Calculated properties

formula; space group; system; functional; remark; result
AuNb₄SiC₂; P6̄m2; (112̄0) surface plane, slab thickness = 4.8 Å; HSEsol; -; density of states within about 0.2 eV of the Fermi energy 0.258 states/eV per atom
Pt₂HfCa; P4/mmm; -; HSE06; -; "density of states within about 0.2 eV of the Fermi energy 0.432 states/eV per atom; mean carrier speed at the Fermi energy 6.426 10⁵ m/s"
rock-salt indium monoselenide; -; -; r²SCAN; -; "density of states within about 0.2 eV of the Fermi energy 0.486 states/eV per atom; mean carrier speed at the Fermi energy 8.423 10⁵ m/s"
SnPtMg₂; P4/mmm; (110) surface plane, slab thickness = 4.4 Å; r²SCAN; doubtful; density of states within about 0.2 eV of the Fermi energy 0.302 states/eV per atom
CuNiCo; P3m1; -; r²SCAN; -; "density of states within about 0.2 eV of the Fermi energy 0.911 states/eV per atom; mean carrier speed at the Fermi energy 3.502 10⁵ m/s; spin polarization near the Fermi level -68.58 %; largest on-site spin moment 1.967 μ_B"
AlRu₄Nb₃; Cmmm; -; PBEsol; -; "density of states within about 0.2 eV of the Fermi energy 0.782 states/eV per atom; Hill shear modulus 69.04 GPa; Hill Young's modulus EH 189.6 GPa; ν_VRH 0.373; polycrystalline longitudinal elastic wave velocity vl 5.861 km s⁻¹; transverse sound velocity vt of the polycrystalline aggregate 2.639 km s⁻¹"
Ti₃Ge; Pm3̄n; -; optB88-vdW; -; density of states within about 0.2 eV of the Fermi energy 1.561 states/eV per atom
Sn₃Ge₂Si₃; P3m1; external pressure of 2 GPa; PBEsol; -; density of states within about 0.2 eV of the Fermi energy 0.190 states/eV per atom
Al₂AgCo₆; Fmmm; -; HSE12s; -; "density of states within about 0.2 eV of the Fermi energy 0.195 states/eV per atom; spin polarization near the Fermi level 17.37 %; largest on-site spin moment 2.264 μ_B"
C14 Laves phase Tc₂Sc; -; (101̄0) surface plane, slab thickness = 4.5 Å; LDA; -; density of states within about 0.2 eV of the Fermi energy 1.396 states/eV per atom
TaTiRu2; Pmma; +1.5% biaxial strain in the (010) plane; PBEsol; -; "density of states within about 0.2 eV of the Fermi energy 0.617 states/eV per atom; E_strained − E_unstrained 7.628 meV/atom; average in-plane normal stress (+ tensile, − compressive) 5.598 GPa"
MnIr3Al2; P-3m1; at 10 GPa; PBEsol; -; "density of states within about 0.2 eV of the Fermi energy 0.339 states/eV per atom; spin polarization near the Fermi level 93.90 %; largest on-site spin moment 3.318 μ_B; magnetocrystalline anisotropy per atom (positive favours an easy axis over an easy plane) 0.242 meV/atom; MAE density (easy axis if positive) 3.003 MJ/m³; orbital moment m_orb of the most strongly magnetic element 0.078 μ_B"